DFT results

We ran HSE on the Al_{La}-Sr_{La} complex in hexagonal lanthanum oxide (space group P-3m1, No. 164) and found that its net magnetic moment of the defect with charge 0 is 1 μB and its net magnetic moment of the defect with charge -1 is 0 μB.
When the V_{O}-V_{Si} complex in sinoite (disilicon dinitride oxide) is calculated with HSE (remark: v_O–v_Si(-4) may not be converged), the net magnetic moment of the defect with charge -4 is 0 μB.